Calculated properties

Task: estimate the DFT (r2SCAN) result for HfTa (Fd3̄m).
Answer: cell volume (16 atoms) 316.5 Å³

Task: estimate the DFT (PBEsol) result for Ba2AuCu (Fm-3m).
Answer: cell volume 467.7 Å³ and number of formula units Z 4

Q: What does r2SCAN+rVV10 give for vacancy-ordered double perovskite Tl₂ZrCl₆ (Fm3̄m)?
A: The cell volume (36 atoms) is 976.7 Å³.

Task: estimate the DFT (r2SCAN) result for Ba6Ni5S15 (R32).
Answer: cell volume (hexagonal axes) 1788 Å³, number of formula units Z 3 and volume per atom 22.92 Å³